| crystal | symmetry | case | method | remark | result |
|---|---|---|---|---|---|
| Ge<sub>9</sub>Si<sub>2</sub>C | P3m1, #156 | neutral germanium vacancy (V<sub>Ge</sub>) (site 2 of 9), simulation box of 48 atoms | r2SCAN | - | mean outward relaxation of the nearest neighbours around the defect -0.204 Å; maximum atomic displacement in the host lattice 0.429 Å |
| KBaPSe<sub>4</sub> | Pnma, #62 | - | r2SCAN+rVV10 | - | d<sub>NN</sub>(P–Se) 2.20 Å; d<sub>NN</sub>(Ba–Se) 3.24 Å; d<sub>NN</sub>(K–Se) 3.49 Å |
| Pd<sub>6</sub>B | C2/c, #15 | - | r2SCAN | - | resistivity–mean free path product along the worst axis 12.4 ×10⁻¹⁶ Ω m² |
| LiSrRhH<sub>6</sub> | F-43m, #216 | - | r2SCAN | - | principal EFG component V<sub>zz</sub> at the Li site 0.00 ×10²¹ V/m²; principal EFG component V<sub>zz</sub> at the Sr site 0.00 ×10²¹ V/m²; principal EFG component V<sub>zz</sub> at the Rh site 0.00 ×10²¹ V/m²; principal EFG component V<sub>zz</sub> at the H site 1.00 ×10²¹ V/m²; η of the EFG at H 0.29; abs(C<sub>Q</sub>) for H 0.069 MHz |
| cubic Y<sub>2</sub>O<sub>3</sub> | Ia-3, #206 | oxygen–aluminum complex (O<sub>i</sub>–Al<sub>Y</sub>) | HSE06 | - | E<sub>bind</sub> (Al<sub>Y</sub><sup>•</sup> + O<sub>i</sub><sup>•</sup> -> (Al<sub>Y</sub>-O<sub>i</sub>)<sup>••</sup>, isolated defects minus complex) 1.20 eV; E<sub>bind</sub> (Al<sub>Y</sub><sup>×</sup> + O<sub>i</sub><sup>×</sup> -> (Al<sub>Y</sub>-O<sub>i</sub>)<sup>×</sup>, isolated defects minus complex) 0.81 eV; E<sub>bind</sub> (Al<sub>Y</sub><sup>×</sup> + O<sub>i</sub>′′ -> (Al<sub>Y</sub>-O<sub>i</sub>)′′, isolated defects minus complex) 0.20 eV |
| Ba<sub>2</sub>MgFe<sub>2</sub>B<sub>2</sub>P<sub>4</sub>O<sub>18</sub> | P1, #1 | - | r2SCAN+U | - | number of electrons in occupied 3p states per P atom 1.0; barycentre of the filled part of the P 3p band referenced to the valence band edge E<sub>v</sub> -7.12 eV; number of electrons in occupied 2p states per O atom 5.0; barycentre of the filled part of the O 2p band referenced to the valence band edge E<sub>v</sub> -4.95 eV |
| BeCdSn<sub>2</sub>As<sub>4</sub> | I-4, #82 | indium incorporated on the cadmium sublattice (In<sub>Cd</sub>) | HSE06 | further charges may be stable | transition level ε(+/0) measured from the VBM 0.83 eV; transition level ε(+/0) measured down from the CBM 0.00 eV |
| Sc<sub>3</sub>MnRu<sub>2</sub> | P4/mmm, #123 | - | r2SCAN | - | modulus of elasticity in shear 57.0 GPa; Young's modulus 146 GPa; Poisson's ratio (μ) 0.28; volumetric mass density 6.23 g/cm^3; hydrostatic bulk modulus 109 GPa; universal anisotropy index A^U 0.15 |
| CrRh<sub>4</sub>Zn<sub>3</sub> | P4/mmm, #123 | - | r2SCAN | metallic, and in good metals electrons carry most of the heat | ratio of bulk to shear moduli (K/G) 2.28; longitudinal sound velocity 5.55 km s⁻¹; speed of sound (transverse waves) 2.92 km s⁻¹; average sound velocity 3.27 km s⁻¹; Debye temperature θ<sub>D</sub> 410 K; κ<sub>min</sub> 1.1 W/mK |
| MgAg<sub>2</sub>Ga | P6<sub>3</sub>/mmc, #194 | - | r2SCAN | - | formation enthalpy -0.12 eV/atom |
| amorphous Si-Al-O-N (cation ratio Si:Al = 76:24, N/(N+O) = 0.57) | - | - | r2SCAN+rVV10 | a learned potential made the glass | mean Z*_Al 2.81 e; mean Z*_N -2.28 e; mean Z*_O -1.93 e; mean Z*_Si 3.20 e |
| GaVO3 | Pnma | - | r2SCAN+U | - | B<sub>0</sub> 201 GPa |
| VCo5Pt6 | Immm | - | r2SCAN | - | magnetic moment per atom 0.84 μ_B/atom |
| Mg<sub>3</sub>Ge<sub>3</sub>V<sub>2</sub>O<sub>12</sub> | R3, #146 | - | r2SCAN+U | - | max. atomic moment 1.72 μB; μ<sub>0M</sub> 0.00 T; E(lowest non-FM order) − E(FM) -2 meV per magnetic atom |
| ScNb<sub>3</sub>Fe<sub>8</sub> | R3m, #160 | - | r2SCAN | - | modulus of elasticity in shear 92.9 GPa; Young's modulus 232 GPa; Poisson's ratio (μ) 0.25; volumetric mass density 7.69 g/cm^3; hydrostatic bulk modulus 156 GPa; universal anisotropy index A^U 0.08 |
| Mg<sub>7</sub>Si<sub>8</sub>O<sub>22</sub>F<sub>2</sub> | Pnnm, #58 | - | r2SCAN | - | C<sub>11</sub> 239 GPa; C<sub>12</sub> 41.1 GPa; C<sub>13</sub> 69.3 GPa; C<sub>22</sub> 130 GPa; C<sub>23</sub> 48.6 GPa; C<sub>33</sub> 191 GPa |
| FeInAlF6 | C2 | - | r2SCAN+U | - | spin splitting between the valence band edges 0.73 eV; width of the fully spin-polarized energy window above the CBM 0.16 eV |
| V6WCr2 | P-1 | - | r2SCAN | - | formation enthalpy 0.01 eV/atom |
| NaLiRu<sub>2</sub>Se<sub>6</sub> | C2, #5 | - | PBEsol | - | DOS near E<sub>F</sub> (about ±0.2 eV) 0.304 states/eV per atom |
| Ba<sub>3</sub>GaS<sub>4</sub>Br | Pnma, #62 | temp. 300 K | r2SCAN+rVV10 | - | κ<sub>L</sub> along a 0.70 W/mK; lattice thermal conductivity along the b axis 0.89 W/mK; lattice thermal conductivity κ<sub>l</sub> in the c direction 0.74 W/mK |
| CuPd3O8 | C2/m | - | r2SCAN+rVV10 shifted to the HSE06 gap | - | calculated offset of the absorption onset above the band gap 0.18 eV; photon energy at which the direct absorption coefficient reaches 10 μm⁻¹ 1.25 eV; direct absorption coefficient at 589 nm 20 per μm; limiting efficiency of a 0.5-micrometre-thick solar cell based on the direct absorption spectrum 24.9 % |
| BaZn(SeO<sub>4</sub>)<sub>2</sub> | R-3, #148 | - | r2SCAN shifted to the HSE06 gap | - | ordinary refractive index at 589 nm 1.83; real part of the refractive index for E ∥ c at 589 nm 1.77 |
| SrYPd2Al4 | Amm2 | - | r2SCAN | - | calculated VBM–CBM gap 0.00 eV |
| Ca<sub>2</sub>YAg<sub>3</sub> | P4/mmm, #123 | - | r2SCAN | - | color coordinate L* 78; a* coordinate in CIELAB color space -1; color parameter b* 11; colour coordinate C* (CIELAB) 11 |
| α-Si<sub>3</sub>N<sub>4</sub> | - | phosphorus in an interstitial position (P<sub>i</sub>) | HSE06 | further charges may be stable | spectral width of the emission at T = 300 K (h⁺ capture, initial q = -1) 0.72 eV |
| Bi<sub>12</sub>SnO<sub>20</sub> | I23, #197 | oxygen vacancy (V<sub>O</sub>), multiplicity 8, Wyckoff letter c, fractional position 0.19, 0.19, 0.19 | DD-RSH-CAM | further charges may be stable | transition level ε(2+/0) measured from the VBM 2.97 eV; transition level ε(2+/0) measured down from the CBM 1.18 eV |
| Al<sub>3</sub>N<sub>2</sub>As | Cmc2<sub>1</sub>, #36 | under biaxial strain of +2.25% in the (001) plane | PBEsol | - | average volume per atom 13.8 A^3/atom |
| La<sub>4</sub>Co<sub>3</sub>MnO<sub>12</sub> | P-1, #2 | - | r2SCAN+U | - | modulus of elasticity in shear 74.2 GPa; Young's modulus 193 GPa; Poisson's ratio (μ) 0.30; volumetric mass density 6.94 g/cm^3; hydrostatic bulk modulus 161 GPa; universal anisotropy index A^U 0.08 |
| HfTi<sub>2</sub>Rh<sub>3</sub> | P4/mmm, #123 | - | r2SCAN | - | absorptive part of the interband relative permittivity at 3 eV 18; absorptive part of the interband relative permittivity at 5 eV 13 |
| Ni5ZnS | P4/mmm | - | r2SCAN | - | reflectivity (450 nm) 57 %; reflectivity (550 nm) 62 %; reflectivity (633 nm) 64 %; reflectivity (650 nm) 65 % |
| Cs<sub>2</sub>RbMg<sub>2</sub>Br<sub>7</sub> | I4/mmm, #139 | - | r2SCAN+rVV10 | - | energy above the ground-state hull 27 meV per atom; crystal binding energy relative to isolated atoms 3.26 eV/atom; volumetric mass density 4.01 g/cm^3 |
| BaIn<sub>2</sub>Se<sub>4</sub> | I422, #97 | temp. 600 K | r2SCAN+rVV10 | - | lattice thermal conductivity 0.96 W/mK; isotopically pure lattice thermal conductivity 0.96 W/mK; lattice thermal conductivity including grain-boundary scattering (100 nm grains) 0.82 W/mK; thermal diffusivity due to phonons 0.72 mm²/s; C<sub>V</sub> per unit volume 1.33 MJ/(m³ K); C<sub>v</sub>-weighted anharmonic phonon linewidth as % of frequency 4.9 |